beta-trisilicon tetranitride [P6$_3$/m], Pd substituting for Si / DD-RSH-CAM / E(+1/0) - E$_{VBM}$: 0.82 eV / E$_{CBM}$ - E(+1/0): 6.10 eV / E(0/−1) - E$_{VBM}$: 2.05 eV / E$_{CBM}$ - E(0/−1): 4.87 eV / E(−1/−2) - E$_{VBM}$: 2.89 eV / E$_{CBM}$ - E(−1/−2): 4.02 eV
SbAsTe$_3$ [C2/m] / HSE06 hybrid DFT / computed lowest direct bandgap: 0.64 eV / bandgap calculated with spin–orbit coupling (SOC): 0.35 eV / computed direct gap E$_g$,dir with spin-orbit coupling included: 0.44 eV